First-principles data

At the mBEEF level, BaCoIrO$_{6}$ (space group P312, trigonal) shows an energy of mixing from BaIr2O6 and BaCo2O6 in the P-31m structure of -84.88 meV/atom.